- Ba2CeTaO6 (Fm-3m): r2SCAN density 7.12 g/cm³, energy above competing phases 16 meV/atom, cohesive energy 6.67 eV/atom